First-principles data

CsCuS [Cmcm] (T = 300 K) was studied in r2SCAN+rVV10, where its lattice thermal conductivity along the a axis equals 0.75 W/mK, its LTC along the b-axis equals 0.78 W/mK and its c-axis phonon thermal conductivity kph equals 1.7 W/mK.

Within PBEsol+DMFT, CoNiRu [P3m1] is found to have a largest lasting magnetic moment of any d shell in the paramagnetic regime of 0.598 μ_B, a largest instantaneous d-electron local moment of 1.593 μ_B and a quasi-particle mass in units of the bare band mass of 1.763.

Within r2SCAN, Ca2CuZn [P4/mmm] is found to have a product of resistivity and electron mean free path along the least favourable axis of 10.5 ×10⁻¹⁶ Ω m².

Within r2SCAN + SOC, electron transport in MgHfPt2Sb2 [I-42d] (remark: The undoped crystal's own electrons and holes change the coefficient by 10 μV/K or more up to 10¹⁸ per cm³ at 300 K, up to 10¹⁹ at 600 K and up to 10²⁰ at 900 K, and the second set's often at heavier doping and lower temperature too. Those values, of which some even have their sign reversed, hang on the gap, and on giving electrons and holes the same relaxation time. HSE06 gives these bands a gap of 0.07 eV) is found to have a thermopower at room temperature for a doping level of 1e+18 cm⁻³ of -92 uV/K, a thermopower at room temperature for a doping level of 1e+19 cm⁻³ of -85 uV/K and a thermopower at room temperature for a doping level of 1e+20 cm⁻³ of -45 uV/K.

Within HSE06+BSE, Cs2KSbF6 [Fm-3m] is found to have a binding energy E_bind of the lowest momentum-direct exciton of 1.644 eV, an EX (lowest bright state) of 3.837 eV, a lowest photon energy hν with α ≥ 10 μm⁻¹ of 3.655 eV, an optical reflectivity at a wavelength of 589 nm of 6.202 % and a n at 589 nm of 1.663.

Within r2SCAN, FeZn8 [I4/mmm] is found to have a stiffness coefficient c11 of 162 GPa, a stiffness coefficient c12 of 64.9 GPa, a stiffness coefficient c13 of 81.8 GPa, a stiffness coefficient c33 of 143 GPa, a stiffness coefficient c44 of 56.4 GPa and a stiffness coefficient c66 of 28.8 GPa.

Within r2SCAN, Mg2CdS3 [Fdd2] is found to have a cell volume per atom of 23.5 Å³ per atom.

Within r2SCAN, a neutral zinc-site vacancy (V_Zn) in ordered Mg0.125Zn0.875Se [F-43m] is found to have a net moment change per monovacancy (ΔM_vac) of 1.41 μ_B.